Within MS-PBEl, tetragonal Sn7Fe5 (I4mm) is found to have a net moment of 0.96 μB per atom.
monoclinic MoBaS3 (P21/m) was studied in r2SCAN, where its net moment equals 0.00 μB per atom.
Within rev-vdW-DF2, NbSe5 (Cmcm) is found to have a net moment of 0.00 μB per atom.
monoclinic Au4SrS3 (P21/m) was studied in r2SCAN, where its net moment equals 0.00 μB per atom.
hexagonal La5Si3 (P63/mcm) was studied in r2SCAN, where its net moment equals 0.30 μB per atom.
triclinic MnKBr5 (P-1) was studied in r2SCAN+U+rVV10, where its net moment equals 0.57 μB per atom.
AgMn2AsTe4 (I-42m) was studied in PBEsol (remark: not the ground state), where its net moment equals 1.21 μB per atom.
EuZr4(PO4)6 (R-3) was studied in r2SCAN, where its net moment equals 0.20 μB per atom.
tetragonal W2Zr3N3 (P4/nmm) was studied in r2SCAN, where its net moment equals 0.00 μB per atom.
EuMnSbF (P4/nmm) was studied in r2SCAN, where its net moment equals 0.00 μB per atom.
tetragonal Pt2FeV (P4/mmm) was studied in r2SCAN, where its net moment equals 0.00 μB per atom.
tetragonal RuO2F2 (P41212) was studied in r2SCAN, where its net moment equals 0.00 μB per atom.
Within r2SCAN, cubic Fe4VTa (F-43m) is found to have a net moment of 0.94 μB per atom.
Within r2SCAN, rhombohedral Ru2RbO8 (R-3m) is found to have a net moment of 0.09 μB per atom.
tetragonal Pt3Mn2 (I4/mmm) was studied in optB88-vdW (remark: not the ground state), where its net moment equals 1.74 μB per atom.
Within r2SCAN, hexagonal Al3OsGd3Ge2 (P-62m) is found to have a net moment of 2.38 μB per atom.